Cs$_3$Cu$_2$I$_5$ in #62 | r2SCAN+rVV10 | electron DOS mass m$_{de}$ 0.33 m₀ | 300 K effective density of conduction-band states N$_C$ 4.8e+18 cm⁻³ | energy separation to the next conduction band 0.44 eV | hole eff. mass 18 m₀ | hole density-of-states effective mass 9.5 m₀ | effective density of states in the valence band at 300 K 7.4e+20 cm⁻³
yttrium nitride in #194 | HSE06 + spin-orbit coupling | intrinsic Seebeck coefficient along the a axis at 900 K -371 μV/K | intrinsic c-axis thermopower at 900 K 136 μV/K
NpRh$_2$Si$_2$ in #139 | r²SCAN | Np-6d N(E$_F$) per eV per Np atom 0.69 | Np-5f N(E$_F$) per eV per Np atom 0.48 | Rh-4d N(E$_F$) per eV per Rh atom 0.43 | Si-3p N(E$_F$) per eV per Si atom 0.25
RbTiO(PO4) in Pna21, C on O's site, site 4a at 0.11 0.81 0.53, in the growth that favours it most | r2SCAN with HSE06 band edges | defect formation energy at the valence band maximum (q = +4) -8.15 eV | defect formation energy at the valence band maximum (q = +2) -2.35 eV | defect formation energy at the valence band maximum (q = +1) 0.54 eV
N$_6$Zr$_5$ in #12, neutral Zr monovacancy (VZr), 2a position, fractional coordinates 0, 0, 0, zirconium-rich environment | r²SCAN | formation energy without structural relaxation 6.66 eV | change in total magnetization 0.0 μB
C$_2$GaInMn$_4$ in #187 | r²SCAN | logarithmic derivative of the magnetic moment with respect to volume 0.71 | bulk modulus B 147 GPa
Dy(OH)2Cl in P21/m, at 300 K | r2SCAN+rVV10 | median heat-carrier speed 2.4 km/s | thermal-conductivity-weighted median phonon lifetime 9.3 ps
Ba$_4$O$_{10}$Sn$_3$ in #139, evaluated at temperature T = 600 K | r²SCAN | phonon thermal conductivity in the a direction inside one 100 nm grain 2.7 W/m·K | lattice thermal conductivity κ$_L$ of an individual 100 nm crystallite along the b axis 2.7 W/m·K | intragranular κ$_{lat}$ along the c axis (grain size 100 nm) 1.4 W/m·K
C$_2$F$_3$Sc$_4$ in #164 | r2SCAN+rVV10 | g(E$_F$) 0.29 per eV per atom
barium manganese fluoride in #36 | r2SCAN0 | shear modulus (isotropic average) 25.4 GPa | isotropic Young's modulus 66.8 GPa | isotropic Poisson's ratio 0.316 | second-order elastic constant C$_{11}$ 149 GPa | second-order elastic constant C$_{12}$ 40.3 GPa | second-order elastic constant C$_{13}$ 61.9 GPa
K2ReBr6 in C2/m | r2SCAN+rVV10 | theoretical band gap 1.66 eV
monoclinic chromium triiodide, evaluated at temperature T = 600 K | r2SCAN+U+rVV10 | lattice thermal conductivity (k$_L$) 1.1 W/m·K | κ$_L$ (isotopically pure) 1.1 W/m·K | κ$_L$ at 100 nm grain size 0.94 W/m·K | lattice thermal diffusivity α$_L$ 0.95 mm²/s | isochoric heat capacity per unit volume 1.19 MJ/(m³ K) | anharmonic phonon linewidth as a percentage of phonon frequency (weighted by heat capacity) 2.6
stannite Cu$_2$SiTe$_4$Zn in #121, B on the Si site (BSi), 1 out of 4 | MACE-MPA-0 (machine-learned potential) | substitutional energy 1.12 eV
Ba$_2$O$_6$SrTe in #148, H interstitial defect (H$_\text{i}$) | r2SCAN with HSE06 band edges | (−/+) defect level above the top of the valence band 3.96 eV | (−/+) defect level below the bottom of the conduction band 1.32 eV
KN$_3$O$_{11}$Pu in #15 | r2SCAN+U | number of electrons in occupied 3p states per K atom 6.0 | occupied K 3p band center relative to the valence band maximum -10.69 eV | number of electrons in occupied 6d states per Pu atom 1.5 | occupied Pu 6d band center relative to the valence band maximum -3.89 eV | number of electrons in occupied 5f states per Pu atom 4.9 | occupied Pu 5f band center relative to the valence band maximum -1.53 eV
LaRh$_6$Si$_4$ in #187 | r²SCAN | current spin polarisation (positive for majority spin) 0.00 %
Ni$_2$PSn (201) in #62, terminated by Sn over Ni | r²SCAN | average surface stress (f$_{xx}$ + f$_{yy}$)/2 (positive in tension) 2.7 N/m
CoGeZr (100) in #129, slab thickness = 5.7 Å | GGA-PBEsol | DOS within ~0.2 eV of E$_F$ 0.884 states/eV per atom
Ba$_4$In$_3$Sn in #25 | r²SCAN | single-crystal elastic constant C44 10.7 GPa | single-crystal elastic constant C55 12.8 GPa | single-crystal elastic constant C66 21.5 GPa
CaO$_8$Si$_3$Zn in #2, conduction electrons | HSE06 + spin-orbit coupling | Seebeck coefficient at 300 K and a carrier concentration of 1e+18 cm⁻³ -401 μV/K | Seebeck coefficient at 300 K and a carrier concentration of 1e+19 cm⁻³ -211 μV/K | Seebeck coefficient at 300 K and a carrier concentration of 1e+20 cm⁻³ -67 μV/K
GeO$_6$Pt$_2$ in #12 | DFT-LDA (remark: doubtful: it includes the strain energy of another functional's geometry) | formation energy from the elements -1.17 eV/atom
Eu$_2$F$_8$K in #12 | r²SCAN | theoretical band gap 0.00 eV
CsMg$_4$PSb$_2$ in #123, wavelength: 355, thickness: 2000, diameter: 80, bias: 5, gap: HSE06, bands: semilocal, electron mobility: 200 | a photodiode's simulation (drift-diffusion from r2SCAN+rVV10 and HSE06, with an input set by hand) (remark: with an input set by hand) | PD bandwidth 6.21 GHz | quantum efficiency at a wavelength of 355 nm 100 % | η × f$_{3dB}$ 6.21 GHz | saturation current density J$_{sat}$ 440.1 A/cm²
Cd$_2$Rb$_2$S$_2$Se in #12 | r2SCAN+rVV10 | energy offset between the first and second valence bands 0.72 eV